Simulation summary

With DFT (PBEsol), we obtain for Mn$_5$B$_2$Si (I4/mcm, no. 140) a magnetic moment of 6.48 μB/formula unit.
With r2SCAN+rVV10, we obtain for MgNiFeSnSe4 (Pmmm) a magnetic moment of 0.53 μB/formula unit.
Calculations on Cs$_2$KCuF$_6$ double perovskite with WC (remark: other calculations of this phase find no net moment) yield a magnetic moment of 2.0 μB/formula unit.
With DFT (r2SCAN), we obtain for Co$_2$Rh$_4$GaGe (R$\bar{3}$m, no. 166) a magnetic moment of 5.18 μB/formula unit.